Calculated properties

Compound; Symmetry; Case; Functional; Result
LiSrB3S6; Cc; holes; HSE06+SOC; "max. power factor/τ (T = 300 K) 8.2 ×10¹⁰ W/(m K² s); max. power factor/τ (T = 600 K) 9.2 ×10¹⁰ W/(m K² s); max. power factor/τ (T = 900 K) 9.3 ×10¹⁰ W/(m K² s)"
Cd₃YP₃; P6₃/mmc; -; r2SCAN shifted to the HSE06 gap; "n_o(589 nm) 4.09; n_c(589 nm) 4.14"
Al₃CoZr₂; P6₃/mmc; -; r2SCAN; "spontaneous magnetization 0.30 T; spin polarization ratio at the Fermi level -7 %"
SrBr₂·2H₂O; C2/c; -; r2SCAN; "effective mass of holes at 2° to the c-axis 1.9 m₀; b-axis hole mass m_h,b 3.8 m₀; effective hole mass along a direction tilted 2° from the normal to the b–c plane 30 m₀"
Zn₂Pd₄Sc₃; C2/m; -; vdW-DF; theoretical electronic band gap 0.00 eV
BiAsTeSe2; R3m; -; r2SCAN+rVV10; ΔE_f -0.23 eV per atom
In₂Ti₅C₃; R3̄m; -; r2SCAN; "C 2p orbital occupancy per atom 3.4; E_F-referenced center of mass of the occupied C 2p partial DOS -3.40 eV"
SnGa₄Ag₅; C2/m; -; r2SCAN; "unscreened intraband plasma energy 6.37 eV; lowest principal unscreened plasma frequency 5.36 eV; lowest bulk plasmon energy 10.74 eV; −ε′/ε″ (633 nm) 1.7; absorptance averaged over the solar spectrum in the opaque limit 16 %; visible transmittance T_vis at a film thickness of 10 nm 17 %"